| Formula | Symmetry | System | Functional | Remark | Result |
|---|---|---|---|---|---|
| BaPd6Ge4 | P-6m2, no. 187 | - | r²SCAN | - | nearest neighbours (Pd–Ge) 2.55 Å; nearest neighbours (Ba–Ge) 3.28 Å |
| Hf4ZrTiS2Se10 | P1, no. 1 | +3% isotropic strain within the (001) plane | MACE-MPA-0+D3(BJ) (machine-learned potential) | - | energy relative to the unstrained cell 10.50 meV/atom; mean in-plane stress, positive in tension 2.192 GPa |
| (NH4)2VOF4(110) slab | Pna2_1, no. 33 | terminated by H (out of NH2O) over NHO (out of NH2O) and HF, from the bulk band edges | HSE06 | - | surface ionization energy 6.33 eV |
| a-Al0.8La0.2O1.09N0.27 deposited on GaN | - | - | r2SCAN with hybrid band edges | a learned potential made the glass | hole barrier 0.122 eV |
| Gd3Y13O24(110) slab | C2, no. 5 | terminated by O over GdO, from the bulk band edges | r²SCAN | - | surface electron affinity 0.73 eV |
| Y5Sc5Sn6 | Amm2, no. 38 | - | r²SCAN | - | formation energy -0.82 eV/atom |
| CuBC4N4 (copper(I) tetracyanoborate) | P-43m, no. 215 | -2.4% (001) biaxial strain, out-of-plane dimension fixed | GGA-PBEsol | - | static dielectric constant 3.5 |
| Zn2CoTeO6 | C2/c, no. 15 | - | PBEsol+U, on the structure from r2SCAN+U, of the electrons alone, at long wavelengths | - | birefringence 0.110; refractive index 2.137 |
| TaMo8 | I4/mmm | at 3 GPa | EAM (force field) | - | lowest optical phonon at the zone centre (negative if imaginary) 114.2 cm⁻¹ |
| Cu2ZnSiS3Se | Cm, no. 8 | - | PET-MAD-S 1.6+D3(BJ) (machine-learned potential) | - | lowest optical phonon at the zone centre (negative if imaginary) 69.10 cm⁻¹ |
| Ta2SbO6F(010) slab | Imma, no. 74 | - | r²SCAN | perhaps lowered by a distortion | surface energy 0.42 J/m2 |
| K2USnSe4 | P2/m | - | r2SCAN+rVV10 | - | energy above hull 6 meV/atom; cohesive energy 4.08 eV/atom; density 5.21 g/cm³; formation energy with spin-orbit coupling -1.315 eV/atom |
| Ti3MnN | Cmcm, no. 63 | - | r²SCAN | - | elastic constant (C44) 90.8 GPa; elastic constant (C55) 87.6 GPa; elastic constant (C66) 37.1 GPa |
| CaAgGe2 | P21/m | (010) surface, 6.4 Å film | r²SCAN | - | density of states within about 0.2 eV of the Fermi level 0.289 states/eV per atom |
| V4CrFe | P4/mmm, no. 123 | - | r²SCAN | - | field gradient Vzz (Cr) 0.20 ×10²¹ V/m²; field gradient's asymmetry (Cr) 0.00; quadrupole coupling size (Cr) 0.718 MHz; highest NQR line (Cr) 0.359 MHz; field gradient Vzz (Fe) -2.75 ×10²¹ V/m²; field gradient's asymmetry (Fe) 0.00 |
| InAsO4 (indium arsenate) | I4_1/amd, no. 141 | - | r²SCAN | - | mean on site force constant (In) 211 N/m; mean on site force constant (As) 775 N/m; mean on site force constant (O) 270 N/m |